Simulation summary

Ta2W3Al2 (space group R-3m)
functional: r²SCAN
volume of the unit cell (hexagonal axes, 21 atoms): 340.5 Å³

BeHg4Se3Te2 (space group Imm2)
functional: GGA-PBEsol
volume of the unit cell (Z = 2): 568.5 Å³
volume per atom: 28.42 Å³

Pd3AuCu4 (space group Pmm2)
functional: PET-OMat-S (machine-learned potential)
volume of the unit cell (8 atoms): 111.9 Å³

TiTaHfAl5 (space group P4/mmm)
functional: r²SCAN+rVV10
volume of the unit cell: 132.1 Å³
number of formula units Z: 1

Al3P2As (space group P3m1)
functional: WC
volume of the unit cell (Z = 1): 127.6 Å³
volume per atom: 21.27 Å³

alpha-PbO2-type titanium(IV) oxide
functional: LDA
volume of the unit cell (Z = 4): 118.5 Å³

PbSn2Te3 (space group Immm)
functional: LDA
volume of the unit cell (12 atoms): 374.9 Å³
volume per atom: 31.24 Å³

PdNiSi2 (space group Pmc21)
functional: PET-OMat-S (machine-learned potential)
volume of the unit cell: 108.4 Å³
number of formula units Z: 2